SrMg7Ag5 (Imm2) by r2SCAN → width of hyperbolic range 0.00 eV, mean interband ε2 from 800 to 2500 nm 43
Cs2TlScF6 (Fm-3m) by r2SCAN shifted to the HSE06 gap + SOC → refractive index at long wavelengths 1.61, electronic permittivity 2.60, refractive index at 589 nm 1.63, Abbe number 44, onset of direct absorption at 1 per μm 6.02 eV, theoretical onset above band gap 0.11 eV
tetragonal SiS2, external pressure of 6 GPa by rSCAN → theoretical band gap 2.71 eV
RbPd2Se3 (R-3m) by r2SCAN+rVV10 → nearest neighbours (Pd–Se) 2.45 Å, nearest neighbours (Rb–Pd) 3.42 Å